## Be2CoS3 in I-4m2
r2SCAN results
volume of the unit cell: 187.1 Å³
number of atoms in the cell: 12